alpha-P3N5 (space group C2/c), electrons
functional: r2SCAN with spin–orbit coupling
Seebeck coefficient S at room temperature and doping concentration 1e+18 cm⁻³: -612 μV/K
Seebeck coefficient S at room temperature and doping concentration 1e+19 cm⁻³: -415 μV/K
Seebeck coefficient S at room temperature and doping concentration 1e+20 cm⁻³: -223 μV/K

titanium pyroarsenate (TiAs2O7) (space group C2/c), Al dopant on a Ti site
functional: r2SCAN with HSE06 band edges
remark: further charges may be stable
E_ZPL (electron capture, initial charge 0): 3.35 eV
structural relaxation energy after a defect of charge 0 captures an electron: 1.23 eV
avg. phonon energy (e⁻ capture at q = 0): 71 meV
lower bound on the HR factor for electron capture at charge 0: 17.3
classical CC-diagram barrier to nonradiative electron trapping by a defect of charge 0: 0.92 eV
peak photon energy emitted if electron capture by the 0 charge state is radiative: 2.13 eV

PtNi3Si4 (space group P2_1/m), neutral Ni vacancy, lattice site 2e, (x, y, z) = (0.51, 0.25, 0.9), at the Ni-rich chemical potential
functional: r2SCAN
formation energy E_f: 1.65 eV

lutetium tetraboride (LuB4) (space group P4/mbm)
functional: r2SCAN+rVV10
theoretical electronic band gap: 0.00 eV